crystal; space group; case; method; remark; result
SnGe8Si3; P3m1, No. 156; arsenic atom occupying a germanium lattice site (As_Ge) (site 1 of 8), 1 in 32; r2SCAN meta-GGA; -; substitution energy E_sub 0.44 eV
Ti3VCN3; P4mm, No. 99; -; DFT (PBEsol); -; calculated energy gap 0.00 eV
PdGeSeS2; C2/m, No. 12; -; r2SCAN+rVV10; -; "energy above the convex hull 2 meV per atom; atomization energy per atom 3.87 eV atom⁻¹; ρ 4.77 g/cm3"
KAlS3; Cmc21; -; DFT (PBEsol); -; "ρ 2.347 g/cm3; ⟨dNN⟩ 2.440 Å; lattice constant a 7.721 Å; lattice parameter b 9.438 Å; c lattice constant 6.301 Å; Al-site bond length averaged over the 2 nearest neighbours 2.301 Å"
YWN3; C2/c, No. 15; (001)-oriented surface, 11.6 Å film; DFT (PBEsol); -; surface ionization potential 5.66 eV
Ca3Ga2O6; I4/mmm; (101) surface, ending in GaO over O, from the bulk band edges; HSE06 hybrid DFT; -; surface ionization potential 5.79 eV
Pb2CdOsO6; P21/c, No. 14; -; r2SCAN meta-GGA; -; "Pb 6s partial density of states at the Fermi level per eV per Pb atom 0.056; Pb 6p partial density of states at the Fermi level per eV per Pb atom 0.038; Cd 4d partial density of states at the Fermi level per eV per Cd atom 0.006; Os 5d partial density of states at the Fermi level per eV per Os atom 0.69; O 2p partial density of states at the Fermi level per eV per O atom 0.16"
InNb4Te8; Imm2; -; r2SCAN+rVV10; -; total spin magnetic moment with spin-orbit coupling 0.99 μB per formula unit
W4Ni3; P6/mmm, No. 191; on the lattice of Ta4Ni3; r2SCAN meta-GGA; -; density of states within about 0.2 eV of the Fermi energy 1.244 states/eV per atom
YTi2N3; P-3m1, No. 164; -; SCAN+rVV10; -; E_f -1.96 eV atom⁻¹
TeSe2O6; R3, No. 146; -; r2SCAN and r2SCAN+rVV10; has imaginary modes; "ε_inf 4.92; real part of the refractive index 2.22; birefringence 0.361; reflectance R (hν < Eg) 0.143; electronic polarizability volume 18.7 Å³ per formula unit; highest longitudinal-optic (LO) polar mode frequency 803 cm-1"
Ca2PbCuF8; P-1, No. 2; -; r2SCAN+U; -; E_f -3.19 eV atom⁻¹
ordered BeSiAs1.5P0.5; C2, No. 5; (11-1)-oriented surface, top layer SiAs, then BeAs, from the bulk band edges; HSE06 hybrid DFT; -; surface ionization potential 5.68 eV
BaRh4Sb2O12; I4/m, No. 87; -; r2SCAN meta-GGA; -; "calculated lowest direct bandgap 1.45 eV; calculated Eg (with SOC) 1.35 eV"
Gd0.875Y0.125TaO4; C2/c, No. 15; random solid solution; r2SCAN meta-GGA; -; "mean nearest-neighbour Gd–O distance 2.40 Å; mean nearest-neighbour Y–O distance 2.37 Å"
TlLa4Cl5; C2/m; -; r2SCAN+rVV10; -; E_f -1.97 eV atom⁻¹
mercury(II) oxide; P3221, No. 154; gallium atom occupying a mercury lattice site (Ga_Hg), 1 in 12; vdW-DF-cx; -; calculated energy of the lowest unoccupied state relative to the highest occupied state 0.000 eV
Ge3Te2Se; Pmmn, No. 59; -; HSE06 hybrid DFT; -; "calculated lowest direct bandgap 0.60 eV; calculated Eg (with SOC) 0.42 eV; calculated minimum direct band gap with spin-orbit coupling 0.50 eV"
LiRhF4; Cmmm, No. 65; +2.4% uniaxial strain along [010]; r2SCAN meta-GGA; -; "energy relative to the unstrained structure 0.932 meV per atom; applied uniaxial stress (σ > 0 for tension) 1.056 GPa"
Mo2IrRh; P4/mmm, No. 123; -; HSEsol; -; atomic volume 14.1 Å³/atom
Ti2Ni2GaSb; I-42d, No. 122; titanium vacancy (V_Ti), in the growth that favours it most; r2SCAN with HSE06 band edges; further charges may be stable; "formation energy (charge 0, Fermi level at VBM) 3.03 eV; formation energy (charge -1, Fermi level at VBM) 3.43 eV; formation energy (charge -2, Fermi level at VBM) 3.97 eV; formation energy (charge -3, Fermi level at VBM) 4.58 eV; formation energy (charge -4, Fermi level at VBM) 5.33 eV"
CuPSe2; Pnma, No. 62; -; r2SCAN meta-GGA; -; "free-carrier plasma energy without interband screening 1.44 eV; lowest of the three principal unscreened plasma energies 1.12 eV; lowest plasmon energy 17.83 eV; percentage of solar radiation absorbed by an opaque slab 68 %; light transmittance τv of a 10 nm layer 62 %; width of the photon-energy range with hyperbolic dispersion 0.00 eV"
Cu2SeS3; Pm; -; r2SCAN meta-GGA; -; K0 82 GPa
ordered Ba0.5Ca0.5PdAl2; Amm2, No. 38; -; r2SCAN meta-GGA; -; "size of the Ca NMR quadrupolar coupling CQ 3.03 MHz; maximum calcium nuclear quadrupole resonance (NQR) frequency 0.597 MHz"